Calculated properties

Au2In in I4/mmm by r2SCAN -> unit cell volume (6 atoms) 116.4 Å³
LaPb2NbO6 in P4/mmm by SevenNet-0 (machine-learned potential) -> unit cell volume 165.3 Å³, number of formula units Z 1
α-cristobalite SiO2 by PBEsol (remark: doubtful) -> unit cell volume 175.4 Å³, number of atoms in the cell 12, volume per atom 14.61 Å³
Ni6Ga4AlSn in I4/mmm by PBEsol -> unit cell volume 297.6 Å³, number of formula units Z 2, volume per atom 12.40 Å³